[HSE06+SOC] Hg2MgTe3 [Cc, #9]: undoped Seebeck coefficient (600 K) = -463 μV/K, undoped Seebeck coefficient (900 K) = -303 μV/K
[r²SCAN+SOC] AlGaO2 [R-3m, #166] (remark: The undoped crystal's own electrons and holes change the coefficient by 10 μV/K or more up to 10¹⁹ per cm³ at 300 K, up to 10²⁰ at 600 K and up to 10²⁰ at 900 K, and the second set's often at heavier doping and lower temperature too. Those values hang on the overlap, and on giving electrons and holes the same relaxation time. r2SCAN can close a real gap. HSE06 gives these bands a gap of 0.08 eV): undoped Seebeck coefficient (300 K) = 72 μV/K, undoped Seebeck coefficient (600 K) = 55 μV/K, undoped Seebeck coefficient (900 K) = 33 μV/K
[r²SCAN+SOC] Al5Mo [P6_322, #182] (remark: The undoped crystal's own electrons and holes change the coefficient by 10 μV/K or more up to 10²¹ per cm³ at 300 K, up to 10²¹ at 600 K and up to 10²¹ at 900 K, and the second set's often at heavier doping and lower temperature too. Those values, of which some even have their sign reversed, hang on the overlap, and on giving electrons and holes the same relaxation time. HSE06 gives these bands no gap): undoped Seebeck coefficient (a, 300 K) = 2 μV/K, undoped Seebeck coefficient (a, 600 K) = 3 μV/K, undoped Seebeck coefficient (a, 900 K) = 4 μV/K, undoped Seebeck coefficient (c, 600 K) = -11 μV/K, undoped Seebeck coefficient (c, 900 K) = -15 μV/K
[HSE06+SOC] silver indium selenide [Pna2_1, #33]: undoped Seebeck coefficient (a, 600 K) = -585 μV/K, undoped Seebeck coefficient (a, 900 K) = -416 μV/K, undoped Seebeck coefficient (b, 600 K) = -697 μV/K, undoped Seebeck coefficient (b, 900 K) = -471 μV/K, undoped Seebeck coefficient (c, 600 K) = -710 μV/K, undoped Seebeck coefficient (c, 900 K) = -471 μV/K
[r²SCAN+SOC] rhombohedral B4C [R-3m]: undoped Seebeck coefficient (a, 900 K) = -27 μV/K, undoped Seebeck coefficient (c, 900 K) = 796 μV/K
[r²SCAN+SOC] Pb8InRb5 [R-3m, #166] (remark: The undoped crystal's own electrons and holes change the coefficient by 10 μV/K or more up to 10¹⁹ per cm³ at 600 K and up to 10²⁰ at 900 K, and the second set's often at heavier doping and lower temperature too. Those values hang on the gap, and on giving electrons and holes the same relaxation time. r2SCAN usually makes a gap too narrow. HSE06 gives these bands a gap of 0.50 eV): undoped Seebeck coefficient (a, 300 K) = -130 μV/K, undoped Seebeck coefficient (c, 300 K) = -437 μV/K, undoped Seebeck coefficient (c, 600 K) = -126 μV/K
[r²SCAN+SOC] Ag2BaSiTe2Se2 [C2, #5] (remark: The undoped crystal's own electrons and holes change the coefficient by 10 μV/K or more up to 10¹⁸ per cm³ at 600 K and up to 10¹⁹ at 900 K, and the second set's often at heavier doping and lower temperature too. Those values hang on the gap, and on giving electrons and holes the same relaxation time. r2SCAN usually makes a gap too narrow. HSE06 gives these bands a gap of 0.93 eV): undoped Seebeck coefficient (best conducting, 300 K) = 308 μV/K, undoped Seebeck coefficient (best conducting, 600 K) = 172 μV/K, undoped Seebeck coefficient (best conducting, 900 K) = 124 μV/K, undoped Seebeck coefficient (second, 300 K) = -244 μV/K, undoped Seebeck coefficient (second, 600 K) = -146 μV/K, undoped Seebeck coefficient (second, 900 K) = -105 μV/K
[r²SCAN+SOC] CdAg2GeTeSe3 [Cm, #8] (remark: The undoped crystal's own electrons and holes change the coefficient by 10 μV/K or more up to 10¹⁸ per cm³ at 300 K, up to 10¹⁹ at 600 K and up to 10²⁰ at 900 K, and the second set's often at heavier doping and lower temperature too. Those values, of which some even have their sign reversed, hang on the gap, and on giving electrons and holes the same relaxation time. r2SCAN usually makes a gap too narrow. HSE06 gives these bands a gap of 0.65 eV): undoped Seebeck coefficient (best conducting, 300 K) = -81 μV/K, undoped Seebeck coefficient (best conducting, 600 K) = -23 μV/K, undoped Seebeck coefficient (best conducting, 900 K) = 1 μV/K, undoped Seebeck coefficient (second, 300 K) = -305 μV/K, undoped Seebeck coefficient (second, 600 K) = -181 μV/K, undoped Seebeck coefficient (second, 900 K) = -129 μV/K